| Formula | Space group | Case | Theory | Remark | Result |
|---|---|---|---|---|---|
| Ge2 O7 Tl2 | P4_12_12 | (1 0 2) slab | r2SCAN meta-GGA | - | surface energy per unit area 0.91 J/m^2 |
| Mn3Pt4Au | Pmmm | - | r2SCAN meta-GGA | - | local magnetic moment on Au 0.08 Bohr magnetons |
| Li2HgI4 (lithium mercury iodide) | I-42m | - | r2SCAN+rVV10 | - | mean atomic volume 35.5 Å^3/atom |
| U-Al compound UAl | Cmcm | (0 2 1) slab | r2SCAN meta-GGA | - | surface energy per unit area 1.27 J/m^2 |
| BaSr4Fe5O15 (barium strontium iron oxide) | P4/mmm | - | r2SCAN+U | - | formation energy -2.22 eV atom⁻¹ |
| Dy3SnC | Pm-3m | - | r2SCAN meta-GGA | - | unscreened plasma frequency 3.30 eV; root mean square (RMS) electron velocity on the Fermi surface 4.93 ×10⁵ m/s; figure of merit ρ_0λ 22.4 ×10⁻¹⁶ Ω m² |
| Y4C3 (yttrium carbide) | I-43d | evaluated at temperature T = 300 K | r2SCAN meta-GGA | - | lattice thermal conductivity κ_L 3.9 W/m·K; lattice thermal conductivity κ_l in the absence of isotopic disorder 3.9 W/m·K; lattice thermal conductivity of a polycrystal with 100 nm grains 3.4 W/m·K; lattice thermal diffusivity 1.9 mm²/s; volumetric heat capacity at constant volume 2.03 MJ/(m³ K); heat-capacity-weighted anharmonic linewidth-to-frequency ratio in percent 2.2 |
| Sc3N (scandium nitride) | R-3c | - | vdW-DF3-opt2 | - | calculated electronic band gap 0.00 eV |
| NaScCdH6 | P-6 | - | SevenNet-l3i5 (machine-learned potential) | - | B_0 45 GPa |
| TiRuF6 (titanium ruthenium fluoride) | R-3 | - | r2SCAN+U shifted to the HSE06 gap | - | refractive index n (λ → ∞) 2.21; high-frequency dielectric constant ε_∞ 4.89; index of refraction at 589 nm 4.05; long-wavelength refractive-index anisotropy 0.107; double refraction for 589 nm light 0.447; direct-transition absorption onset at α = 1 × 10⁴ cm⁻¹ 2.07 eV |
| Ba-Ag-Al compound Ba2Ag5Al3 | Ibam | - | r2SCAN meta-GGA | - | electric field gradient (EFG) V_zz at barium nuclei 2.79 ×10²¹ V/m²; Ba quadrupolar asymmetry parameter η_Q 0.10; Ba quadrupolar coupling magnitude 15.9 MHz; maximum barium nuclear quadrupole resonance (NQR) frequency 7.98 MHz |
| BiWO4 (bismuth tungsten oxide) | Cmcm | - | r2SCAN+rVV10 | with spin-orbit coupling | E_compound − E_competing phases 51 meV atom⁻¹ |